Calculated properties

Crystal; Symmetry; System; Theory; Remark; Result
ordered Cd₀.₂₅Zn₀.₇₅Se; #38; hydrogen at an interstitial site (Hᵢ); DD-RSH-CAM; -; "(+/-) transition level above the valence band 1.84 eV; (+/-) transition level below the conduction band 0.77 eV"
Zn₃AuMg; #11; -; DFT-r2SCAN; -; "imaginary part of the interband dielectric function at 3 eV 9.4; imaginary part of the interband dielectric function at 5 eV 3.0"
C6H16B2Cl4N2; P-1; +3% biaxial strain in the (001) plane; HSE06+BSE; -; "exciton binding energy (lowest direct state) 1.768 eV; photon energy of the first optically allowed exciton resonance 6.068 eV; n_BSE(589 nm) 1.690"
ZnRu₂W; #225; -; DFT-r2SCAN; metallic, and in good metals electrons carry most of the heat; "κ_e (Wiedemann–Franz, 300 K) 36 W m⁻¹ K⁻¹; B/G ratio 2.20; speed of sound (longitudinal) 5.82 km s⁻¹; transverse speed of sound 3.10 km s⁻¹; average elastic wave velocity v_m 3.46 km s⁻¹; Debye temperature (Θ_D) 427 K; amorphous limit of the lattice thermal conductivity 1.1 W m⁻¹ K⁻¹"
Sn₂LiK₄N₃; #139; -; DFT-r2SCAN; -; "largest atomic magnetic moment 0.29 μB; J_s 0.00 T; magnitude of the spin polarization at the Fermi level 0.00 %; ferromagnetic stabilization energy relative to the lowest competing magnetic order -8 meV per magnetic atom"
jeremejevite Al₆B₅O₁₅F₃; -; hole-type charge carriers; r²SCAN with spin–orbit coupling; The holes are so heavy that they may hop rather than move in bands, which the calculation assumes; "Seebeck coefficient at 600 K and a carrier concentration of 1e+18 cm⁻³ 823 uV/K; Seebeck coefficient at 600 K and a carrier concentration of 1e+19 cm⁻³ 624 uV/K; Seebeck coefficient at 600 K and a carrier concentration of 1e+20 cm⁻³ 426 uV/K; Seebeck coefficient at 600 K and a carrier concentration of 1e+21 cm⁻³ 230 uV/K"
Ag₃YTe₃; #148; hole-type charge carriers; r²SCAN with spin–orbit coupling; -; peak τ-scaled power factor σS²/τ at 300 K under the constraint abs(S) ≥ 100 μV K⁻¹ 2.1 ×10¹⁰ W/(m K² s)
SnYbTeO₆; #149; -; DFT-r2SCAN; -; "number of electrons in occupied 5d states per Yb atom 0.8; ytterbium 5d band centre (filled states only, Fermi level at zero) -6.24 eV; number of electrons in occupied 4f states per Yb atom 13.5; ytterbium 4f band centre (filled states only, Fermi level at zero) -0.75 eV; number of electrons in occupied 5s states per Sn atom 0.7; tin 5s band centre (filled states only, Fermi level at zero) -9.60 eV"
SrTlO₂Br; #11; -; r²SCAN+rVV10; -; "electron effective mass for density of states calculations 0.57 m_0; N_c at 300 K 1.1e+19 cm⁻³; energy separation between the two lowest conduction bands 1.44 eV; effective mass of holes 4.1 m_0; hole DOS effective mass 8.6 m_0; VB effective density of states at 300 K 6.3e+20 cm⁻³"
hcp Li; P63/mmc; -; DFT-r2SCAN; -; ΔH_f 0.0 eV atom⁻¹
CaSeO₄; #141; -; GW (G0W0@HSE06); -; calculated E_g (direct) 7.620 eV
AgPt₂Sr₄; #8; -; DFT-r2SCAN; -; calculated SOC-corrected band gap 0.00 eV
LaAgLi₂I₆; #146; -; r²SCAN+rVV10; -; "E_above_hull 43 meV per atom; E_coh per atom 3.20 eV atom⁻¹; density ρ 4.94 g/cc; ΔH_f (incl. SOC) -1.251 eV atom⁻¹"
Tl₂SnSe₂O₈; #166; -; DFT-r2SCAN; -; "lowest optical phonon frequency at Γ (imaginary shown as negative) 13.44 1/cm; one-third of the trace of the high-frequency dielectric tensor 4.054; n_∞ (orientational average) 2.013; optical anisotropy Δn (n_e − n_o) -0.028"
ordered Sn₀.₇₅Ge₀.₂₅Se; #160; -; WC; doubtful: it includes the strain energy of another functional's geometry; ΔH_f -0.4 eV atom⁻¹
PdCa₃Si₃; #63; -; DFT-r2SCAN; -; cell volume per atom 21 Å3/atom